Task: estimate the r2SCAN result for trigonal SnSi$_{6}$ (P$\bar{3}$m1).
Answer: net magnetic moment 0.00 μB per formula unit

Task: estimate the r2SCAN result for orthorhombic ThCrS$_{3}$ (Pnma) (remark: not the ground state).
Answer: net magnetic moment 4.0 μB per formula unit

Task: estimate the r2SCAN result for orthorhombic LiMg$_{2}$In$_{3}$ (Pmma).
Answer: net magnetic moment 0.00 μB per formula unit

Q: What does HSE06+D3 give for FeSnSe3 (P-1)?
A: The net magnetic moment is 0.00 μB per formula unit.

Q: What does r2SCAN+rVV10 give for TlHgF2 (C2/m)?
A: The net magnetic moment is 0.00 μB per formula unit.

Task: estimate the PBE+U result for trigonal Li$_{14}$Co$_{2}$O$_{9}$ (P$\bar{3}$) (remark: another spin order may be lower).
Answer: net magnetic moment 6.0 μB per formula unit

Q: What does r2SCAN+U give for V4O9 (Pnma) (remark: the magnetic order is undecided)?
A: The net magnetic moment is 2.00 μB per formula unit.

Q: What does r2SCAN give for CdSe2O5 (C2/c)?
A: The net magnetic moment is 0.00 μB per formula unit.

Task: estimate the r2SCAN+rVV10 result for orthorhombic K$_{4}$SiSe$_{2}$S$_{2}$ (P2$_{1}$2$_{1}$2).
Answer: net magnetic moment 0.00 μB per formula unit

Task: estimate the PBEsol result for Ba2Nb2O7 (Ima2).
Answer: net magnetic moment 0.00 μB per formula unit

Q: What does HSE06 give for monoclinic Zr$_{8}$O$_{2}$N$_{3}$ (C2/m)?
A: The net magnetic moment is 0.00 μB per formula unit.

Q: What does r2SCAN+U give for monoclinic CaV$_{2}$O$_{4}$ (P2/c)?
A: The net magnetic moment is 0.00 μB per formula unit.